Computed values

LiPSr (space group P63/mmc), evaluated at temperature T = 300 K by r²SCAN => frequency at 50% cumulative lattice thermal conductivity for 100 nm grains 82 cm-1, frequency at 90% cumulative lattice thermal conductivity for 100 nm grains 201 cm-1